Calculated properties

- Zn11AlSn in C2/m: r2SCAN meta-GGA conventional cell volume 411.1 Å³, number of formula units Z 2
- Pb2CdS2Se in C2: HSE06 hybrid DFT volume of the conventional unit cell 609.0 Å³, number of atoms in the cell 24